Computed values

PBEsol+DMFT predicts that TiTe2 (titanium ditelluride) (#186) has an electronic heat capacity coefficient of 4.620 mJ/(mol K²).